formula, space group, functional, DOS(EF) [per eV per atom]
Ir₂AlB₂, I4/mmm, r2SCAN, 0.41
Y₆InAl₅, Immm, r2SCAN, 0.34
Zr4CoP, P4/mcc, r2SCAN, 0.88
Fe3Ru, P4/mmm, r2SCAN, 0.70
La₃ZnSi₃, Imm2, r2SCAN, 0.43
CrFe2Ni9, P4/mmm, r2SCAN, 0.79
Sc₃Hf₂TiN₆, C2/m, r2SCAN, 0.27
Y₇PtS₅, Cmcm, r2SCAN, 0.44
La₇Ge₃, P6₃mc, r2SCAN, 0.45
Tm₃Ni₆Ga₂, Im3̄m, r2SCAN, 0.55
MgPtSi, Pnma, r2SCAN, 0.27
Co₃Pt₅, P4/mmm, r2SCAN, 0.68
Rh3Sn, I4/mmm, r2SCAN, 0.89
Zr2Ir12Si7, P-3, r2SCAN, 0.14
Fe₇B₃, P6₃mc, r2SCAN, 0.36
BaPt6Al12, R-3m, r2SCAN, 0.18
Ti₈WGa₂, C2/m, r2SCAN, 0.84
YbCdSn, P6̄2m, r2SCAN, 0.17
La₃Mg₂Ni₄, C2/m, r2SCAN, 0.53
Ti₄TaNi₅Sn₅, R3m, r2SCAN, 0.29
LaTi₂Ga₄, I4/mmm, r2SCAN, 0.57
Zr₂CoGa₃, P6₃/mmc, r2SCAN, 0.40
L12 NbRh₃, -, r2SCAN, 0.50
WPt2Cu, P4/mmm, r2SCAN, 0.46
orthorhombic dimanganese boride, Fddd, r2SCAN, 0.22
Ca₅AuGa₂, I4/mcm, r2SCAN, 0.68
SrPd3Al5, Cmcm, r2SCAN, 0.37
La2Zn4Ga3Sn, P-4m2, r2SCAN, 0.31
Sc₂MgAl, P4/mmm, r2SCAN, 0.58
Ba2Ag3GaAl4, P-4m2, r2SCAN, 0.53
Pd8CuIn2, C2/m, r2SCAN, 0.40
Y3Rh4In, R-3m, r2SCAN, 0.38